DFT results

| Formula | Space group | System | Method | Remark | Result |
|---|---|---|---|---|---|
| CaAl2Si2-type BaMg2As2 | #164 | vacant Ba site (VBa) | DFT-HSE06 | - | (2-/-) charge transition level above the VBM 0.37 eV; (2-/-) charge transition level below the CBM 1.30 eV |
| corundum (Al2O3) | - | defect pair of a Ge atom occupying an Al lattice site and a C atom occupying an Al lattice site (GeAl–CAl) | DFT-HSE06 | C_Al–Ge_Al(-2) has rearranged away from the named sites; the host may rearrange around C_Al–Ge_Al(-2); C_Al–Ge_Al(-3) has rearranged away from the named sites; the host may rearrange around C_Al–Ge_Al(-3) | (3-/2-) charge transition level above the VBM 6.07 eV; (3-/2-) charge transition level below the CBM 2.04 eV |
| Bi3Al5O12 | #230 | Pb atom occupying a Bi lattice site (PbBi) | DFT-HSE06 | further charges may be stable | (-/+) charge transition level above the VBM 1.07 eV; (-/+) charge transition level below the CBM 3.30 eV |